At the r²SCAN level, Cu₇Ge₃ (#12) shows a number of electrons in occupied 3d states per Cu atom of 9.7, a barycentre of the filled part of the Cu 3d band referenced to the Fermi energy of -3.50 eV, a number of electrons in occupied 4s states per Ge atom of 1.6, a barycentre of the filled part of the Ge 4s band referenced to the Fermi energy of -8.93 eV, a number of electrons in occupied 4p states per Ge atom of 3.3 and a barycentre of the filled part of the Ge 4p band referenced to the Fermi energy of -4.36 eV.